Calculated properties

crystal & symmetry & theory & color coordinate L* & a* value & colour coordinate b* & chroma C* \\
\hline
Nb$_{12}$PdIn$_3$ & Pmmm, #47 & r²SCAN & 83 & 2 & 3 & 4 \\
ordered Ba$_{0.75}$Sr$_{0.25}$Pt$_2$ & R3m, #160 & r²SCAN & 83 & -8 & 15 & 17 \\